{"formula": "sodium arsenide (NaAs3)", "sg": "R-3m, rhombohedral", "xc": "GGA-PBEsol", "volume [Å³/atom]": 33.1}
{"formula": "Yb-Pd-Ag-Zn compound Yb2PdAg2Zn4", "sg": "P1, triclinic", "xc": "r²SCAN", "volume [Å³/atom]": 17.8}